Computed values

monoclinic CrNb2Se4 (C2/m, No. 12) / r2SCAN / states at the Fermi level per eV per atom of its element (Cr 3d) 0.32 / states at the Fermi level per eV per atom of its element (Nb 4d) 0.67 / states at the Fermi level per eV per atom of its element (Se 4p) 0.096
monoclinic Sr3CaZn (C2/m, No. 12) / r2SCAN / states at the Fermi level per eV per atom of its element (Sr 4d) 0.78 / states at the Fermi level per eV per atom of its element (Ca 3d) 0.53 / states at the Fermi level per eV per atom of its element (Zn 3d) 0.005
SrSbAs (P21/m) / r²SCAN+rVV10 / states at the Fermi level per eV per atom of its element (Sr 4d) 0.005 / states at the Fermi level per eV per atom of its element (Sb 5s) 0.007 / states at the Fermi level per eV per atom of its element (Sb 5p) 0.032 / states at the Fermi level per eV per atom of its element (As 4s) 0.00 / states at the Fermi level per eV per atom of its element (As 4p) 0.016
tetragonal K2Ga2Sn (I4/mmm, No. 139) / r2SCAN / states at the Fermi level per eV per atom of its element (Ga 4s) 0.046 / states at the Fermi level per eV per atom of its element (Ga 4p) 0.094 / states at the Fermi level per eV per atom of its element (Sn 5s) 0.030 / states at the Fermi level per eV per atom of its element (Sn 5p) 0.70